We ran CHGNet 0.3.0 (machine-learned potential) on CeRh₃B (Pm3̄m) and found that its conventional cell volume is 76.39 Å³ and its number of atoms in the cell is 5.

When CaMg2La (Fm-3m) is calculated with DFT (PBEsol), the unit cell volume (Z = 4) is 481.4 Å³.

We ran DFT (PBEsol) on PdAgZnIn (F4̄3m) and found that its cell volume (Z = 4) is 260.0 Å³ and its volume per atom is 16.25 Å³.

We ran HSE06 hybrid DFT on SrPbSSe (R3m) and found that its conventional cell volume (hexagonal axes) is 344.6 Å³ and its number of formula units Z is 3.

We ran PET-OMat-S (machine-learned potential) on HgMn₃Se₃Te (P3m1) (remark: not the ground state) and found that its volume of the unit cell (Z = 1) is 227.8 Å³.

When Rb₅Sb₂P₂ (C2/m) is calculated with r2SCAN meta-GGA, the cell volume (Z = 2) is 688.9 Å³.

When Na2BaVTe4 (P-421c) is calculated with r2SCAN meta-GGA, the cell volume V is 525.8 Å³ and the number of formula units Z is 2.

We ran DFT (PBEsol) on Hf₃NbCN₂ (Imm2) and found that its unit cell volume is 181.4 Å³ and its number of formula units Z is 2.